DFT results

Calculations on Na3BO3 in P21/c with r²SCAN yield a unit-cell volume (Z = 4) of 333.8 Å³.